DFT results

r2SCAN+U predicts that Cr2(PO4)(P2O7) (C2/c, no. 15) (evaluated at temperature T = 600 K) has a phonon frequency below which 50% of the heat is carried for a grain size of 100 nm of 77 cm^-1 and a phonon frequency below which 90% of the heat is carried for a grain size of 100 nm of 256 cm^-1. r2SCAN+U predicts that AlMoO3 (P21/m, no. 11) (evaluated at temperature T = 600 K) has a phonon frequency below which 50% of the heat is carried for a grain size of 100 nm of 115 cm^-1 and a phonon frequency below which 90% of the heat is carried for a grain size of 100 nm of 371 cm^-1. DFT-r2SCAN predicts that Ba2VS3F2 (Pnma, no. 62) (evaluated at temperature T = 300 K) has a phonon frequency below which 50% of the heat is carried for a grain size of 100 nm of 50 cm^-1 and a phonon frequency below which 90% of the heat is carried for a grain size of 100 nm of 198 cm^-1. DFT-r2SCAN gives LiCAF (LiCAF) (evaluated at temperature T = 300 K) a phonon frequency below which 50% of the heat is carried for a grain size of 100 nm of 81 cm^-1 and a phonon frequency below which 90% of the heat is carried for a grain size of 100 nm of 198 cm^-1. DFT-r2SCAN gives Sr2Ca2P2O (I4/mmm) (at 300 K) a phonon frequency below which 50% of the heat is carried for a grain size of 100 nm of 81 cm^-1 and a phonon frequency below which 90% of the heat is carried for a grain size of 100 nm of 303 cm^-1. DFT-r2SCAN gives Mg2TeO5 (C2/c, no. 15) (evaluated at temperature T = 300 K) a phonon frequency below which 50% of the heat is carried for a grain size of 100 nm of 102 cm^-1 and a phonon frequency below which 90% of the heat is carried for a grain size of 100 nm of 296 cm^-1. DFT-r2SCAN gives Ca3ScRhO6 (R-3c) (at 600 K) a phonon frequency below which 50% of the heat is carried for a grain size of 100 nm of 105 cm^-1 and a phonon frequency below which 90% of the heat is carried for a grain size of 100 nm of 318 cm^-1. r2SCAN+rVV10 predicts that CdAlSbS (R3m, no. 160) (evaluated at temperature T = 300 K) has a phonon frequency below which 50% of the heat is carried for a grain size of 100 nm of 55 cm^-1 and a phonon frequency below which 90% of the heat is carried for a grain size of 100 nm of 101 cm^-1. DFT-r2SCAN gives LiTaO2 (P63/mmc, no. 194) (evaluated at temperature T = 600 K) a phonon frequency below which 50% of the heat is carried for a grain size of 100 nm of 165 cm^-1 and a phonon frequency below which 90% of the heat is carried for a grain size of 100 nm of 244 cm^-1. DFT-r2SCAN gives CaRh2O4 (Pnma) (at 300 K) a phonon frequency below which 50% of the heat is carried for a grain size of 100 nm of 124 cm^-1 and a phonon frequency below which 90% of the heat is carried for a grain size of 100 nm of 264 cm^-1. r2SCAN+rVV10 gives CsYCdTe3 (Cmcm, no. 63) (evaluated at temperature T = 300 K) a phonon frequency below which 50% of the heat is carried for a grain size of 100 nm of 37 cm^-1 and a phonon frequency below which 90% of the heat is carried for a grain size of 100 nm of 131 cm^-1. r2SCAN+U gives Ba3MnNb2O9 (P-3m1) (at 600 K) a phonon frequency below which 50% of the heat is carried for a grain size of 100 nm of 81 cm^-1 and a phonon frequency below which 90% of the heat is carried for a grain size of 100 nm of 309 cm^-1.